DFT results

Compound	Symmetry	Case	Functional	Calculated lowest direct bandgap [eV]
ScAlN2	P4/mmm	at 3 gigapascals	sX-LDA	1.552
Sr2Sc2O5	C2/m	at 10 gigapascals	B1WC	4.856